Computed values

## CaB2N3H13 [P21/c], C substituting for N (site 3 of 3), 1 in 12
rMS-RPBEl results
net spin moment of the cell: 0.999 μB
largest spin moment on one atom: 0.447 μB

## Sc7NiBr12 [R-3, no. 148], neutral vacancy on the Sc sublattice (next to 5 Br and 1 Ni), 40 atoms per supercell
r2SCAN meta-GGA results
net spin moment of the cell: 1 μB
largest spin moment on one atom: 0.467 μB

## Sr3Sc4O9 [R3, no. 146], Ca incorporated on the Sc sublattice (site 2 of 4), 1 out of 8
EV93 results
net spin moment of the cell: 1.008 μB
largest spin moment on one atom: 0.201 μB

## fluorite-type AuIn2, Ru incorporated on the In sublattice, doped with 12.5% ruthenium
r2SCAN+rVV10 results
remark: doubtful
net spin moment of the cell: 1.988 μB

## Sc4CdZnO8 [F-43m, no. 216], neutral Cd on the Sc site, 28 atoms per supercell
TM results
net spin moment of the cell: 1 μB
largest spin moment on one atom: 0.144 μB

## ScNbCo2Sb2 [Pmn21, no. 31], neutral Co on the Sc site, 24 atoms per supercell
DFT (PBEsol) results
net spin moment of the cell: 3.978 μB
largest spin moment on one atom: 2.099 μB

## Bi2Ge3O9 [P63/m, no. 176], P incorporated on the O sublattice (next to 1 Ge), 1 out of 18
TASK results
net spin moment of the cell: 0.999 μB
largest spin moment on one atom: 0.392 μB

## D022 VPd3, Ta incorporated on the vanadium sublattice, 1 out of 8
r2SCAN meta-GGA results
remark: doubtful
net spin moment of the cell: 9.241 μB

## NaMnBi [P4/nmm], neutral H interstitial, 24-atom cell
r2SCAN meta-GGA results
remark: doubtful
net spin moment of the cell: 0.333 μB
largest spin moment on one atom: 4.081 μB

## TlCdSbBr6 [P312], neutral Br vacancy, 27-atom cell
DFT-LDA results
net spin moment of the cell: 0.999 μB
largest spin moment on one atom: 0.326 μB

## Na2PdO3 [C2/m, no. 12], neutral Li in an interstitial position, 36 atoms per supercell
BLYP results
net spin moment of the cell: 1 μB
largest spin moment on one atom: 0.505 μB

## U3H2O10 [P-1, no. 2], F incorporated on the O sublattice (site 5 of 5), 1 out of 20
r2SCAN meta-GGA results
net spin moment of the cell: 1 μB
largest spin moment on one atom: 0.754 μB

## scheelite-type hafnium germanate, As incorporated on the Ge sublattice, doped with 25% arsenic
DFT (PBEsol) results
net spin moment of the cell: 1 μB
largest spin moment on one atom: 0.180 μB

## TiTaFeCo [F-43m], neutral Ta-on-Co antisite, 32-atom cell
r2SCAN meta-GGA results
remark: doubtful
net spin moment of the cell: 11.94 μB

## RbScCr2O8 [C2/m, no. 12], F incorporated on the O sublattice (site 1 of 3), 1 out of 24
DFT (PBEsol) results
net spin moment of the cell: 1 μB
largest spin moment on one atom: 0.666 μB

## CoI2O6 [P21], S substituting for O (site 1 of 6), 1 in 24
r2SCAN meta-GGA results
net spin moment of the cell: 12 μB
largest spin moment on one atom: 2.637 μB

## InGaAl2P4 [I-4], neutral P vacancy, 32-atom cell
TM results
remark: doubtful
net spin moment of the cell: 0.333 μB
largest spin moment on one atom: 0.055 μB

## FrLiHgSe2 [I-4m2], Bi substituting for Se, 1 in 10
HLE17 results
net spin moment of the cell: 1 μB
largest spin moment on one atom: 0.453 μB

## AgFeZr2F11 [C2/m, no. 12], Hf incorporated on the Zr sublattice, 1 out of 4
DFT (PBEsol) results
net spin moment of the cell: 8 μB
largest spin moment on one atom: 3.507 μB

## ZnBi2F8 [C2/m], O substituting for F (next to 1 Bi and 1 Zn), 1 in 32
DFT (PBEsol) results
net spin moment of the cell: 1 μB
largest spin moment on one atom: 0.777 μB

## silver indium diselenide [R-3m, no. 166], Mn incorporated on the Ag sublattice, doped with 25% manganese
MS-B86bl results
remark: doubtful: the moment doesn't fit the electron count, so bands are partly filled on this k-mesh
net spin moment of the cell: 5.002 μB
largest spin moment on one atom: 4.433 μB

## post-perovskite magnesium metagermanate, In incorporated on the Ge sublattice, doped with 16.7% indium
TM results
net spin moment of the cell: 1 μB
largest spin moment on one atom: 0.149 μB

## L10 CoPt, As incorporated on the Co sublattice, 1 out of 16
r2SCAN+rVV10 results
remark: doubtful
net spin moment of the cell: 36.78 μB

## CaGa4O7 [C2/c, no. 15], Pd incorporated on the Ga sublattice (site 1 of 2), doped with 12.5% palladium
DFT-LDA results
net spin moment of the cell: 1 μB
largest spin moment on one atom: 0.507 μB